First-principles data

Fe2PtPdNi4 (Pmmm) by DFT (PBE) (remark: another spin order may be lower) → magnetic moment 9.44 μB/formula unit